Calculated properties

Ag3PS4 in Pmn21, electrons
functional: r2SCAN + SOC
maximum power factor per unit relaxation time (PF/τ) at 300 K: 2.0 ×10¹⁰ W/(m K² s)
maximum power factor per unit relaxation time (PF/τ) at 600 K: 5.4 ×10¹⁰ W/(m K² s)
maximum power factor per unit relaxation time (PF/τ) at 900 K: 11 ×10¹⁰ W/(m K² s)

Sn₂Sr₈Si in C2/m, monoclinic
functional: r2SCAN meta-GGA
magnitude of m_s(Sr) with SOC: 0.13 μ_B
total spin mag. moment incl. SO coupling: 3.89 μB per formula unit

La2HfN2S2 in I4/mmm
functional: PBEsol+SOC
directionally averaged hole effective mass (harmonic mean): 0.286 m_0

Bi₂MnTi₆ in P6̄2m, hexagonal
functional: r2SCAN meta-GGA
C11: 173 GPa
C12: 84.8 GPa
C13: 68.0 GPa
C33: 115 GPa
C44: 70.4 GPa

AlBNSb in P3m1
functional: HSE06 hybrid DFT
remark: doubtful: it includes the strain energy of another functional's geometry
formation energy per atom: 0.15 eV per atom

Hg₃STe₂ in Cmc2₁, orthorhombic
functional: HISS
calculated energy band gap: 0.41 eV

LiBa2AgAs2 in P-6m2
functional: GGA-PBEsol
lowest Γ-point phonon frequency excluding acoustic modes (imaginary reported as negative): 63.81 cm-1

LuSc3O6 in P21/m
functional: r2SCAN meta-GGA
density ρ: 5.82 g/cm3
decomposition energy (negative if stable): 78 meV atom⁻¹
cohesion energy: 7.13 eV per atom

SnPtCd in F4̄3m, cubic
functional: PET-MAD-S 1.6 (machine-learned potential)
average volume per atom: 21.7 Å^3/atom

Gd3ZrO in P-4m2
functional: HSE06 hybrid DFT
remark: doubtful: the cells may be in different spin or electronic states, so their differences needn't come from the stated change
average volume per atom: 23.9 Å^3/atom

ZrGe2 on Ge(111)
functional: r2SCAN with HSE06 band edges
φ_Bn: 0.481 eV
φ_Bp: 0.171 eV

C₁₄H₁₈Cl₂N₂PdS₂ in P2₁/c, monoclinic
functional: r2SCAN+rVV10
formation energy per atom: -0.14 eV per atom

K2ScTlI6 in R3
functional: r2SCAN meta-GGA
directionally averaged hole effective mass (harmonic mean): 1.251 m_0

Pd₅Co₃ in P4/mmm, tetragonal
functional: DFT-LDA
magnetization M: 0.92 μB per atom

Sc6C2O2N in C2/m
functional: r2SCAN meta-GGA
ρλ product along the least favorable axis: 31.8 ×10⁻¹⁶ Ω m²

inverse trirutile MoCr₂O₆
functional: HSE06, on the structure from r2SCAN+U, of the electrons alone, at long wavelengths
refraction index: 2.550
birefringence: 0.156

Al₅Rh₆Si in Immm, orthorhombic
functional: r2SCAN meta-GGA
remark: metallic, and in good metals electrons carry most of the heat
Pugh's ductility index (B/G): 2.42
compressional wave velocity: 6.42 km s⁻¹
transverse acoustic velocity: 3.31 km s⁻¹
mean acoustic wave velocity: 3.71 km s⁻¹
Debye characteristic temperature: 468 K
minimum lattice contribution to the thermal conductivity: 1.3 W/(m K)

Sn₂Ba₂Ge in C2/m, monoclinic
functional: HSE06 hybrid DFT
calculated energy band gap: 0.00 eV

C₈H₁₂BGaIN₄S₂ in C2/m, monoclinic
functional: r2SCAN meta-GGA
r2SCAN band gap before spin-orbit correction: 2.76 eV

Pd₃Mg₂Sb in P3̄m1, trigonal, +2.4% (0001) biaxial strain, out-of-plane dimension fixed
functional: vdW-DF
average DOS within approximately ±0.2 eV of the Fermi level: 0.351 states/eV per atom
avg. in-plane stress (+ = tension): 4.532 GPa

Ca₁₀P₆O₂₄S in P3̄, trigonal
functional: r2SCAN shifted to the HSE06 gap
energy at which direct absorption first reaches 1 per micrometre: 5.85 eV
calculated energy difference ΔE (absorption onset minus band gap): 0.65 eV
energy at which direct absorption first reaches 10 per micrometre: 5.96 eV
direct-transition absorption coefficient α(589 nm): 0.00 per μm
maximum theoretical PV efficiency for a 0.5-micrometer-thick absorber (direct absorption only): 0.0 %

Ni₆HfGe₄ in P6̄m2, hexagonal
functional: r2SCAN meta-GGA
formation energy per atom: -0.38 eV per atom

FrZn3F9 in P6/mmm
functional: r2SCAN meta-GGA
density of states at the Fermi energy including spin-orbit interaction: 0.37 per eV per atom

tungsten sulfide selenide in P3̄m1, trigonal
functional: HSE06 + SOC
intrinsic thermopower at 600 K: -218 μV K⁻¹
intrinsic thermopower at 900 K: -175 μV K⁻¹